Calculated properties

compound, space group, system, functional, remark, result
CaHgPb (10-10), P63/mmc, terminated by HgPb over 2 Ca, r2SCAN meta-GGA, -, vacuum work function 4.23 eV
InGaZnO4 (IGZO), P2/m, "hydrogen–vacancy defect pair (H_i–V_In), an ordered alloy", HSE06 hybrid DFT, shallow levels aren't counted, most negative stable charge state -2 e
HfZr2N, Immm, -, r2SCAN meta-GGA, -, formation enthalpy -1.01 eV/atom
(C6H10N2)Cl2, P-1, -, r2SCAN+rVV10, -, magnitude of the Cl quadrupole coupling constant 5.45 MHz; highest NQR transition frequency for Cl 3.00 MHz
SbP3O9, Cc, -, r2SCAN meta-GGA, -, average volume per atom 14.9 A^3/atom
KF·2H2O (1 0 0), Pmc21, "terminated by F0.5H2O (out of FH2O) over H, from the bulk band edges", HSE06 hybrid DFT, -, surface IP 7.98 eV
Li3Sc3HfS8, R-3m, -, r2SCAN shifted to the HSE06 gap, -, calculated offset of the absorption onset above the band gap 0.93 eV; absorption threshold for vertical transitions at α = 10 μm⁻¹ 3.38 eV; 589 nm absorption coefficient due to k-conserving transitions 0.00 per μm; ideal PCE at 0.5 μm absorber thickness (direct transitions only) 5.8 %
Ce2NiGa12, P4/nbm, -, r2SCAN meta-GGA, -, maximum local moment m_max 0.97 Bohr magnetons; spontaneous magnetization 0.00 T; unsigned degree of spin polarisation at EF 0.00 %; min(E_non-FM) − EFM -4 meV per magnetic atom
TaIrAl, P-62m, -, SevenNet-0 (machine-learned potential), -, average volume per atom 15.8 A^3/atom
MnPd3O8, R-3m, at 600 K, r2SCAN meta-GGA, -, 50% quantile of the κL-weighted phonon frequency distribution for a 100 nm grain size 117 cm-1; 90% quantile of the κL-weighted phonon frequency distribution for a 100 nm grain size 267 cm-1
VGe2O6, C2/c, -, GGA-PBEsol, -, bulk modulus B 93 GPa
V2Mo3O14, Pmn21, -, r2SCAN+U, -, bulk modulus B 90 GPa